DFT results

AlCdNaF6 [Pnma, orthorhombic] was studied in DFT-r2SCAN, where its unit cell volume equals 449.3 Å³ and its number of atoms in the cell equals 36.
Within MACE-MPA-0 (machine-learned potential), TiCoCuAl [Pmm2] is found to have a cell volume of 53.33 Å³ and a number of formula units Z of 1.
Within DFT-r2SCAN, GaCd3Sr [I4mm, tetragonal] is found to have a unit cell volume of 250.5 Å³ and a number of atoms in the cell of 10.
TlHgCl3 [Pnma] was studied in r2SCAN+D3 (remark: D3 may have made this false), where its cell volume V equals 552.6 Å³ and its number of atoms in the cell equals 20.
Ni3PtLa4 [Pmm2, orthorhombic] was studied in DFT-r2SCAN, where its unit cell volume equals 187.5 Å³ and its number of formula units Z equals 1.
Within DFT-PBEsol, Ga2In2NP2As [Pmm2, orthorhombic] is found to have a conventional cell volume (8 atoms) of 164.3 Å³ and a volume per atom of 20.54 Å³.
InLa5Se4 [I4/m, tetragonal] was studied in SG4, where its unit cell volume equals 568.2 Å³, its number of formula units Z equals 2 and its volume per atom equals 28.41 Å³.
Within DFT-r2SCAN, In4BAs3Sb2 [Cm, monoclinic] is found to have a volume of the conventional unit cell (20 atoms) of 547.2 Å³.
Mo4S6SeTe [Pm] was studied in GFN1-xTB (tight binding) (remark: doubtful: it relaxed to a cell whose proportions differ from the given one's by over 8%), where its unit-cell volume equals 220.1 Å³, its number of formula units Z equals 1 and its volume per atom equals 18.34 Å³.
AlBiCl4 [R3, rhombohedral] was studied in DFT-r2SCAN, where its unit cell volume (hexagonal axes, Z = 18) equals 4306 Å³.
Within PET-OMAD-S (machine-learned potential), HfTiCN [Cm, monoclinic] is found to have a cell volume V (Z = 6) of 258.0 Å³.
Within DFT-r2SCAN, Ta2Zr2C3N [I4/mmm, tetragonal] is found to have a cell volume V of 189.3 Å³, a number of formula units Z of 2 and a volume per atom of 11.83 Å³.
Within PET-OMAD-S (machine-learned potential), Mg6Pd2Zn [P-3m1] is found to have a unit cell volume of 157.8 Å³ and a number of atoms in the cell of 9.
Within MACE-MPA-0 (machine-learned potential), Pb2STe [Pm] is found to have a volume of the conventional unit cell (4 atoms) of 133.0 Å³.
Within HISS, Al3Lu4N7 [R3m, rhombohedral] is found to have a unit cell volume (hexagonal axes, Z = 3) of 466.1 Å³.
Within HSE06+D3, C6H5FN2 [P-1, triclinic] is found to have a conventional cell volume (Z = 2) of 290.7 Å³.
Ta4Ga2C [C2/m] was studied in DFT-r2SCAN, where its unit-cell volume (Z = 2) equals 220.1 Å³.
Within DFT-PBEsol, malayaite (SnCaSiO5) is found to have a cell volume V (32 atoms) of 392.0 Å³.
Within DFT-PBE, Ag2Te [Cmcm, orthorhombic] is found to have a unit cell volume of 338.2 Å³ and a number of formula units Z of 4.
Within DFT-PBEsol, Ti2InN [P63/mmc] is found to have a unit cell volume (Z = 2) of 112.2 Å³ and a volume per atom of 14.03 Å³.
Within DFT-HSE06, ZnIn2GeP4 [I-42m] is found to have a volume of the unit cell of 365.4 Å³, a number of atoms in the cell of 16 and a volume per atom of 22.84 Å³.
Within DFT-r2SCAN, V2WMo [Fm-3m] is found to have a volume of the unit cell of 229.4 Å³, a number of formula units Z of 4 and a volume per atom of 14.34 Å³.
TiLa2N3 [Immm, orthorhombic] was studied in DFT-r2SCAN, where its unit-cell volume (Z = 2) equals 190.1 Å³ and its volume per atom equals 15.84 Å³.
AlTiY2C [P4/mmm, tetragonal] was studied in DFT-PBEsol, where its unit cell volume (5 atoms) equals 98.06 Å³.
TaPt6Al [P4/mmm] was studied in r2SCAN+D3(BJ), where its cell volume (Z = 1) equals 120.1 Å³ and its volume per atom equals 15.01 Å³.
Al3YGe3 [P63mc, hexagonal] was studied in DFT-r2SCAN, where its conventional cell volume equals 302.7 Å³ and its number of formula units Z equals 2.
Within DFT-r2SCAN, TlPd5Mg2 [Pbam, orthorhombic] is found to have a volume of the unit cell of 257.4 Å³ and a number of formula units Z of 2.
Within DFT-r2SCAN, Al3Hf2C4 [P63/mmc, hexagonal] is found to have a unit cell volume of 211.1 Å³ and a number of formula units Z of 2.
calcite-type GaBO3 was studied in DFT-r2SCAN, where its volume of the conventional unit cell (hexagonal axes) equals 257.1 Å³ and its number of atoms in the cell equals 30.
TiMnN2 [P3m1, trigonal] was studied in DFT-r2SCAN, where its volume of the unit cell (4 atoms) equals 42.56 Å³.
ZrLiNO [P-6m2, hexagonal] was studied in MACE-MPA-0 (machine-learned potential), where its unit cell volume equals 49.86 Å³, its number of formula units Z equals 1 and its volume per atom equals 12.46 Å³.
Within DFT-PBEsol, CdNa2O2 [I4/mmm, tetragonal] is found to have a unit cell volume of 153.8 Å³, a number of atoms in the cell of 10 and a volume per atom of 15.38 Å³.